rhombohedral LiBaB9O15 (R3c, #161)
functional: r2SCAN shifted to the HSE06 gap
direct absorption onset at α = 1 μm⁻¹: 8.06 eV
computed absorption onset energy minus bandgap: 0.62 eV
direct absorption onset at α = 10 μm⁻¹: 8.94 eV
direct contribution to the absorption coefficient at 589 nm: 0.00 per μm
maximum theoretical PV efficiency for a 0.5-micrometer-thick absorber (direct absorption only): 0.0 %

monoclinic K3DyY2O6 (C2/m, #12)
functional: r2SCAN shifted to the HSE06 gap
remark: 4f levels left out
direct absorption onset at α = 1 μm⁻¹: 5.82 eV
computed absorption onset energy minus bandgap: 0.23 eV
direct absorption onset at α = 10 μm⁻¹: 5.96 eV
direct contribution to the absorption coefficient at 589 nm: 0.00 per μm
maximum theoretical PV efficiency for a 0.5-micrometer-thick absorber (direct absorption only): 0.0 %

orthorhombic tantala (Pmmn, #59)
functional: r2SCAN shifted to the HSE06 gap
direct absorption onset at α = 1 μm⁻¹: 4.78 eV
computed absorption onset energy minus bandgap: 0.93 eV
direct absorption onset at α = 10 μm⁻¹: 4.87 eV
direct contribution to the absorption coefficient at 589 nm: 0.00 per μm
maximum theoretical PV efficiency for a 0.5-micrometer-thick absorber (direct absorption only): 0.0 %

monoclinic LiAcO(TeO3) (P2_1/m, #11)
functional: r2SCAN shifted to the HSE06 gap
direct absorption onset at α = 1 μm⁻¹: 4.12 eV
computed absorption onset energy minus bandgap: 0.07 eV
direct absorption onset at α = 10 μm⁻¹: 4.19 eV
direct contribution to the absorption coefficient at 589 nm: 0.00 per μm
maximum theoretical PV efficiency for a 0.5-micrometer-thick absorber (direct absorption only): 0.0 %

monoclinic samarium iodate (P2_1/c, #14)
functional: r2SCAN shifted to the HSE06 gap
remark: 4f levels left out
direct absorption onset at α = 1 μm⁻¹: 5.05 eV
computed absorption onset energy minus bandgap: 0.06 eV
direct absorption onset at α = 10 μm⁻¹: 5.27 eV
direct contribution to the absorption coefficient at 589 nm: 0.00 per μm
maximum theoretical PV efficiency for a 0.5-micrometer-thick absorber (direct absorption only): 0.0 %

Ba5(PO4)3F (P63/m)
functional: r2SCAN shifted to the HSE06 gap
direct absorption onset at α = 1 μm⁻¹: 7.59 eV
computed absorption onset energy minus bandgap: 0.68 eV
direct absorption onset at α = 10 μm⁻¹: 7.77 eV
direct contribution to the absorption coefficient at 589 nm: 0.00 per μm
maximum theoretical PV efficiency for a 0.5-micrometer-thick absorber (direct absorption only): 0.0 %

triclinic C3H5NS2 (P-1, #2)
functional: r2SCAN+rVV10 shifted to the HSE06 gap
direct absorption onset at α = 1 μm⁻¹: 3.93 eV
computed absorption onset energy minus bandgap: 0.10 eV
direct absorption onset at α = 10 μm⁻¹: 4.25 eV
direct contribution to the absorption coefficient at 589 nm: 0.00 per μm
maximum theoretical PV efficiency for a 0.5-micrometer-thick absorber (direct absorption only): 0.1 %

monoclinic Cs2CdZn2S4 (C2/m, #12)
functional: r2SCAN+rVV10 shifted to the HSE06 gap
direct absorption onset at α = 1 μm⁻¹: 3.73 eV
computed absorption onset energy minus bandgap: 0.60 eV
direct absorption onset at α = 10 μm⁻¹: 4.37 eV
direct contribution to the absorption coefficient at 589 nm: 0.00 per μm
maximum theoretical PV efficiency for a 0.5-micrometer-thick absorber (direct absorption only): 0.6 %

C12H16O3S (P21)
functional: r2SCAN+rVV10 shifted to the HSE06 gap
direct absorption onset at α = 1 μm⁻¹: 4.91 eV
computed absorption onset energy minus bandgap: 0.00 eV
direct absorption onset at α = 10 μm⁻¹: 4.92 eV
direct contribution to the absorption coefficient at 589 nm: 0.00 per μm
maximum theoretical PV efficiency for a 0.5-micrometer-thick absorber (direct absorption only): 0.0 %

trigonal AgNiIrF6 (P-31c, #163)
functional: r2SCAN+U shifted to the HSE06 gap
direct absorption onset at α = 1 μm⁻¹: 4.19 eV
computed absorption onset energy minus bandgap: 0.30 eV
direct absorption onset at α = 10 μm⁻¹: 4.56 eV
direct contribution to the absorption coefficient at 589 nm: 0.00 per μm
maximum theoretical PV efficiency for a 0.5-micrometer-thick absorber (direct absorption only): 0.0 %

triclinic K2TlAsF6 (P1, #1)
functional: r2SCAN shifted to the HSE06 gap
direct absorption onset at α = 1 μm⁻¹: 5.62 eV
computed absorption onset energy minus bandgap: 0.43 eV
direct absorption onset at α = 10 μm⁻¹: 5.75 eV
direct contribution to the absorption coefficient at 589 nm: 0.00 per μm
maximum theoretical PV efficiency for a 0.5-micrometer-thick absorber (direct absorption only): 0.0 %

Rb3LiMn2Cl8 (P-3m1)
functional: r2SCAN+U+rVV10 shifted to the HSE06 gap
direct absorption onset at α = 1 μm⁻¹: 5.62 eV
computed absorption onset energy minus bandgap: 0.26 eV
direct absorption onset at α = 10 μm⁻¹: 6.55 eV
direct contribution to the absorption coefficient at 589 nm: 0.00 per μm
maximum theoretical PV efficiency for a 0.5-micrometer-thick absorber (direct absorption only): 0.0 %

tetragonal Y3Fe4GaO12 (I-42d, #122)
functional: r2SCAN+U shifted to the HSE06 gap
direct absorption onset at α = 1 μm⁻¹: 4.06 eV
computed absorption onset energy minus bandgap: 0.41 eV
direct absorption onset at α = 10 μm⁻¹: 4.22 eV
direct contribution to the absorption coefficient at 589 nm: 0.00 per μm
maximum theoretical PV efficiency for a 0.5-micrometer-thick absorber (direct absorption only): 0.0 %

monoclinic Na2Hg2PoO6 (C2/m, #12)
functional: r2SCAN shifted to the HSE06 gap
direct absorption onset at α = 1 μm⁻¹: 3.08 eV
computed absorption onset energy minus bandgap: 0.33 eV
direct absorption onset at α = 10 μm⁻¹: 3.68 eV
direct contribution to the absorption coefficient at 589 nm: 0.00 per μm
maximum theoretical PV efficiency for a 0.5-micrometer-thick absorber (direct absorption only): 3.2 %

trigonal Cs2Al(NO3)5 (P3_121, #152)
functional: r2SCAN shifted to the HSE06 gap
direct absorption onset at α = 1 μm⁻¹: 5.75 eV
computed absorption onset energy minus bandgap: 0.69 eV
direct absorption onset at α = 10 μm⁻¹: 6.52 eV
direct contribution to the absorption coefficient at 589 nm: 0.00 per μm
maximum theoretical PV efficiency for a 0.5-micrometer-thick absorber (direct absorption only): 0.0 %

monoclinic Y2NBr2Cl (C2/m, #12)
functional: r2SCAN+rVV10 shifted to the HSE06 gap
direct absorption onset at α = 1 μm⁻¹: 3.59 eV
computed absorption onset energy minus bandgap: 0.66 eV
direct absorption onset at α = 10 μm⁻¹: 4.83 eV
direct contribution to the absorption coefficient at 589 nm: 0.00 per μm
maximum theoretical PV efficiency for a 0.5-micrometer-thick absorber (direct absorption only): 0.7 %

monoclinic Rb2Li2ThSe4 (C2/m, #12)
functional: r2SCAN+rVV10 shifted to the HSE06 gap
direct absorption onset at α = 1 μm⁻¹: 3.23 eV
computed absorption onset energy minus bandgap: 0.29 eV
direct absorption onset at α = 10 μm⁻¹: 3.69 eV
direct contribution to the absorption coefficient at 589 nm: 0.00 per μm
maximum theoretical PV efficiency for a 0.5-micrometer-thick absorber (direct absorption only): 2.8 %

monoclinic Cs2SiSe2S (C2/m, #12)
functional: r2SCAN+rVV10 shifted to the HSE06 gap
direct absorption onset at α = 1 μm⁻¹: 3.94 eV
computed absorption onset energy minus bandgap: 0.34 eV
direct absorption onset at α = 10 μm⁻¹: 4.25 eV
direct contribution to the absorption coefficient at 589 nm: 0.00 per μm
maximum theoretical PV efficiency for a 0.5-micrometer-thick absorber (direct absorption only): 0.1 %

C22H28Ag2N4O10S2 (P-1)
functional: r2SCAN+rVV10 shifted to the HSE06 gap
direct absorption onset at α = 1 μm⁻¹: 3.51 eV
computed absorption onset energy minus bandgap: 0.30 eV
direct absorption onset at α = 10 μm⁻¹: 4.28 eV
direct contribution to the absorption coefficient at 589 nm: 0.00 per μm
maximum theoretical PV efficiency for a 0.5-micrometer-thick absorber (direct absorption only): 1.5 %

tetragonal BaSrW2O8 (I-4m2, #119)
functional: r2SCAN shifted to the HSE06 gap
direct absorption onset at α = 1 μm⁻¹: 6.25 eV
computed absorption onset energy minus bandgap: 0.13 eV
direct absorption onset at α = 10 μm⁻¹: 6.64 eV
direct contribution to the absorption coefficient at 589 nm: 0.00 per μm
maximum theoretical PV efficiency for a 0.5-micrometer-thick absorber (direct absorption only): 0.0 %

orthorhombic C6H4N2O7U (P2_12_12_1, #19)
functional: r2SCAN+rVV10 shifted to the HSE06 gap
direct absorption onset at α = 1 μm⁻¹: 4.35 eV
computed absorption onset energy minus bandgap: 0.11 eV
direct absorption onset at α = 10 μm⁻¹: 4.97 eV
direct contribution to the absorption coefficient at 589 nm: 0.00 per μm
maximum theoretical PV efficiency for a 0.5-micrometer-thick absorber (direct absorption only): 0.0 %

monoclinic Tl2SrBe2F8 (C2, #5)
functional: r2SCAN+rVV10 shifted to the HSE06 gap
direct absorption onset at α = 1 μm⁻¹: 6.01 eV
computed absorption onset energy minus bandgap: 0.24 eV
direct absorption onset at α = 10 μm⁻¹: 6.02 eV
direct contribution to the absorption coefficient at 589 nm: 0.00 per μm
maximum theoretical PV efficiency for a 0.5-micrometer-thick absorber (direct absorption only): 0.0 %

monoclinic Ba2Mg3F10 (C2/m, #12)
functional: r2SCAN shifted to the HSE06 gap
direct absorption onset at α = 1 μm⁻¹: 9.57 eV
computed absorption onset energy minus bandgap: 0.09 eV
direct absorption onset at α = 10 μm⁻¹: 10.39 eV
direct contribution to the absorption coefficient at 589 nm: 0.00 per μm
maximum theoretical PV efficiency for a 0.5-micrometer-thick absorber (direct absorption only): 0.0 %

hexagonal dysprosium(III) hydroxide (P6_3/m, #176)
functional: r2SCAN shifted to the HSE06 gap
remark: 4f levels left out
direct absorption onset at α = 1 μm⁻¹: 5.56 eV
computed absorption onset energy minus bandgap: 0.06 eV
direct absorption onset at α = 10 μm⁻¹: 6.61 eV
direct contribution to the absorption coefficient at 589 nm: 0.00 per μm
maximum theoretical PV efficiency for a 0.5-micrometer-thick absorber (direct absorption only): 0.0 %